Simulation summary

- Pd₂BaAsP (space group I4/mmm, No. 139): r2SCAN mean Bader atomic volume of barium 24.1 Å^3, mean Bader atomic volume of palladium 19.4 Å^3, mean Bader atomic volume of arsenic 21.6 Å^3, mean Bader atomic volume of phosphorus 18.2 Å^3
- Ru₂WSc (space group P4/mmm, No. 123): r2SCAN mean Bader atomic volume of scandium 9.6 Å^3, mean Bader atomic volume of tungsten 14.6 Å^3, mean Bader atomic volume of ruthenium 18.7 Å^3
- Ni2Rh2Ir (space group R-3m): r2SCAN mean Bader atomic volume of nickel 11.3 Å^3, mean Bader atomic volume of rhodium 13.6 Å^3, mean Bader atomic volume of iridium 14.3 Å^3
- GaNi₆Mo (space group P4/mmm, No. 123): r2SCAN mean Bader atomic volume of molybdenum 12.6 Å^3, mean Bader atomic volume of nickel 11.1 Å^3, mean Bader atomic volume of gallium 11.3 Å^3
- V₃CrSe₈ (space group R3̄m, No. 166): r2SCAN+rVV10 mean Bader atomic volume of chromium 10.0 Å^3, mean Bader atomic volume of vanadium 9.6 Å^3, mean Bader atomic volume of selenium 26.4 Å^3
- Al₇Mn₅Sc (space group Imm2, No. 44): r2SCAN mean Bader atomic volume of scandium 12.1 Å^3, mean Bader atomic volume of manganese 17.5 Å^3, mean Bader atomic volume of aluminum 13.9 Å^3
- C₁₈H₂₀CuN₂O₁₀S₂ (space group P1̄, No. 2): r2SCAN+rVV10 mean Bader atomic volume of nitrogen 12.2 Å^3, mean Bader atomic volume of hydrogen 5.5 Å^3, mean Bader atomic volume of copper 11.4 Å^3, mean Bader atomic volume of carbon 8.9 Å^3, mean Bader atomic volume of oxygen 16.6 Å^3, mean Bader atomic volume of sulfur 16.6 Å^3
- FeV₂P₃O₁₂ (space group P1̄, No. 2): r2SCAN+U mean Bader atomic volume of iron 11.1 Å^3, mean Bader atomic volume of vanadium 7.3 Å^3, mean Bader atomic volume of phosphorus 2.8 Å^3, mean Bader atomic volume of oxygen 15.0 Å^3
- matlockite-type SrClF (space group P4/nmm): r2SCAN mean Bader atomic volume of strontium 16.9 Å^3, mean Bader atomic volume of chlorine 29.0 Å^3, mean Bader atomic volume of fluorine 13.5 Å^3
- C₂H₆NI₂ (space group P1̄, No. 2): r2SCAN+rVV10 mean Bader atomic volume of carbon 8.0 Å^3, mean Bader atomic volume of hydrogen 5.1 Å^3, mean Bader atomic volume of nitrogen 10.1 Å^3, mean Bader atomic volume of iodine 49.2 Å^3
- LiMnH₂P₂O₈ (space group P2₁2₁2, No. 18): r2SCAN+U mean Bader atomic volume of lithium 3.3 Å^3, mean Bader atomic volume of manganese 8.0 Å^3, mean Bader atomic volume of hydrogen 1.2 Å^3, mean Bader atomic volume of phosphorus 2.8 Å^3, mean Bader atomic volume of oxygen 15.1 Å^3
- Mg3(OH)2F4 (space group Pnnm): r2SCAN mean Bader atomic volume of magnesium 4.5 Å^3, mean Bader atomic volume of oxygen 15.0 Å^3, mean Bader atomic volume of hydrogen 1.9 Å^3, mean Bader atomic volume of fluorine 14.2 Å^3